With DFT-r2SCAN, we obtain for ZnCr2Se4 in Fd-3m (at 300 K) a 50% thermal conductivity accumulation frequency at 100 nm grain size of 66 cm-1 and a 90% thermal conductivity accumulation frequency at 100 nm grain size of 140 cm-1.

Calculations on Al4SrSb2O12 in I4/m (600 K) with DFT-r2SCAN yield a 50% thermal conductivity accumulation frequency at 100 nm grain size of 104 cm-1 and a 90% thermal conductivity accumulation frequency at 100 nm grain size of 376 cm-1.

Calculations on B1 LiH (300 K) with DFT-r2SCAN yield a 50% thermal conductivity accumulation frequency at 100 nm grain size of 242 cm-1 and a 90% thermal conductivity accumulation frequency at 100 nm grain size of 374 cm-1.

With DFT-r2SCAN, we obtain for GdVO4 in I41/a (at 300 K) a 50% thermal conductivity accumulation frequency at 100 nm grain size of 84 cm-1 and a 90% thermal conductivity accumulation frequency at 100 nm grain size of 294 cm-1.

With DFT-r2SCAN, we obtain for MgCaSrSi2O7 in P21 (300 K) a 50% thermal conductivity accumulation frequency at 100 nm grain size of 93 cm-1 and a 90% thermal conductivity accumulation frequency at 100 nm grain size of 513 cm-1.

Calculations on Li2Rb2SiO4 in P-1 (300 K) with DFT-r2SCAN yield a 50% thermal conductivity accumulation frequency at 100 nm grain size of 50 cm-1 and a 90% thermal conductivity accumulation frequency at 100 nm grain size of 364 cm-1.

With DFT-r2SCAN, we obtain for La4FeOS6 in Cm (at 300 K) a 50% thermal conductivity accumulation frequency at 100 nm grain size of 37 cm-1 and a 90% thermal conductivity accumulation frequency at 100 nm grain size of 141 cm-1.

Calculations on Bi2Ca2Sr2O in I4/mmm (300 K) with r2SCAN+rVV10 yield a 50% thermal conductivity accumulation frequency at 100 nm grain size of 59 cm-1 and a 90% thermal conductivity accumulation frequency at 100 nm grain size of 211 cm-1.

With r2SCAN+U, we obtain for MnZnCa3O6 in R-3c (300 K) a 50% thermal conductivity accumulation frequency at 100 nm grain size of 95 cm-1 and a 90% thermal conductivity accumulation frequency at 100 nm grain size of 321 cm-1.

Calculations on Sn2Cr3Se8 in C2/m (300 K) with DFT-r2SCAN yield a 50% thermal conductivity accumulation frequency at 100 nm grain size of 43 cm-1 and a 90% thermal conductivity accumulation frequency at 100 nm grain size of 112 cm-1.

Calculations on GdPS in Pnma (300 K) with DFT-r2SCAN yield a 50% thermal conductivity accumulation frequency at 100 nm grain size of 77 cm-1 and a 90% thermal conductivity accumulation frequency at 100 nm grain size of 179 cm-1.

With DFT-r2SCAN, we obtain for stannite Cu2ZnSiS4 in I-42m (at 600 K) a 50% thermal conductivity accumulation frequency at 100 nm grain size of 51 cm-1 and a 90% thermal conductivity accumulation frequency at 100 nm grain size of 85 cm-1.